Computed values

crystal	space group	method	result
tetragonal Au2Cu2SbSn	I4mm	r2SCAN	unit cell volume (12 atoms) 221.4 Å³
orthorhombic Al2GaP2Sb	Imm2	rSCAN	unit-cell volume 276.4 Å³; number of formula units Z 2; volume per atom 23.04 Å³
hexagonal Al3PtTa2	P63/mmc	HSE06	unit-cell volume 184.4 Å³; number of atoms in the cell 12; volume per atom 15.37 Å³
LuCo3B2	P6/mmm	PBEsol	unit cell volume (6 atoms) 61.68 Å³
tetragonal HfN3NbTi	I4mm	PET-OMat-S (machine-learned potential)	cell volume (Z = 2) 131.1 Å³
tetragonal CaInMg	P4/nmm	LDA	unit cell volume 155.6 Å³; number of atoms in the cell 6
rhombohedral AlCdSbSe	R3m	CAM-B3LYP	volume of the conventional unit cell (hexagonal axes, Z = 3) 348.0 Å³
monoclinic AlCaCuSr	Cm	HSE12	unit cell volume (8 atoms) 260.1 Å³
La2Pd4Ga3Al3	P6/mmm	PBE	cell volume V 227.5 Å³; number of formula units Z 1; volume per atom 18.96 Å³
orthorhombic Bi2Nb4O13	Cmc21	r2SCAN+rVV10	cell volume 945.4 Å³; number of atoms in the cell 76
cubic In3Si23	Pm-3n	r2SCAN	unit cell volume 1058 Å³; number of formula units Z 2
tetragonal AlCoMn	P4/nmm	rMS-RPBEl	unit cell volume (Z = 2) 69.09 Å³; volume per atom 11.52 Å³
CsCl-type AlRh	-	PBEsol	unit cell volume (2 atoms) 26.52 Å³; volume per atom 13.26 Å³
Zn2Sn2AsP3	C2	PBEsol	unit cell volume 366.8 Å³; number of formula units Z 2
titanite-type CaO5Si2	C2/c	r2SCAN	volume of the conventional unit cell (Z = 4) 321.3 Å³
cubic Sb4Si3	Fd-3m	PBEsol	unit cell volume (56 atoms) 1441 Å³
cubic Al16Rh7Ti6	Fm-3m	r2SCAN	cell volume (Z = 4) 1747 Å³; volume per atom 15.06 Å³
CsAlTe2	C2/c	r2SCAN	unit cell volume 674.0 Å³; number of formula units Z 4
rhombohedral HgNa	R-3m	PET-OMAD-S (machine-learned potential)	unit cell volume (hexagonal axes) 149.3 Å³; number of atoms in the cell 6
In4PAs3	Pm	optPBE-vdW	cell volume V 233.7 Å³; number of formula units Z 1; volume per atom 29.21 Å³
cubic perovskite CdCsF3	-	PET-MAD-S 1.6 (machine-learned potential)	unit cell volume 89.47 Å³; number of atoms in the cell 5
trigonal Ba2H2S	P-3m1	PBEsol	unit-cell volume 123.8 Å³; number of atoms in the cell 5
orthorhombic ordered Si0.5Ge0.5	Imm2	PET-MAD-S 1.6 (machine-learned potential)	cell volume (16 atoms) 342.4 Å³
tetragonal AsMnO4	I41md	r2SCAN	cell volume (24 atoms) 235.2 Å³; volume per atom 9.800 Å³
tetragonal AlCuPt2	P4/mmm	AM05	cell volume V 54.18 Å³; number of atoms in the cell 4
rhombohedral C5Hf4Ta	R-3m	PBEsol	conventional cell volume (hexagonal axes, 30 atoms) 358.7 Å³; volume per atom 11.96 Å³
orthorhombic GeHfSi	Fdd2	PET-MAD-S 1.6 (machine-learned potential)	volume of the unit cell 404.4 Å³; number of formula units Z 8
Cu2HfP2	P-3m1	PET-OMAD-S (machine-learned potential)	volume of the conventional unit cell (5 atoms) 74.29 Å³
tI32-BaGe3	-	r2SCAN	unit cell volume (Z = 8) 788.8 Å³
tetragonal GeN2Zr	P4/mmm	PBE	volume of the unit cell (Z = 1) 48.94 Å³
tetragonal B12CaSc	P4/mmm	r2SCAN	unit cell volume 137.2 Å³; number of atoms in the cell 14
rhombohedral NdSe2Tl	R-3m	r2SCANh	unit cell volume (hexagonal axes, Z = 3) 372.1 Å³